Calculated properties

DFT (r2SCAN) run on Cr2Ge in I4/mmm finished: unit cell volume = 89.76 Å³, number of formula units Z = 2
GFN1-xTB (tight binding) run on SnSi7 in Cm finished: unit cell volume = 368.0 Å³, number of formula units Z = 2, volume per atom = 23.00 Å³
PET-OMAD-S+D3(BJ) (machine-learned potential) run on BiSbCl in Cm finished: unit cell volume = 667.6 Å³, number of atoms in the cell = 24, volume per atom = 27.82 Å³
DFT-PBE run on ordered Na2Sr0.5Ca0.5V4O12 in P422 (remark: doubtful: the cell isn't fully relaxed) finished: unit cell volume = 572.6 Å³, number of atoms in the cell = 38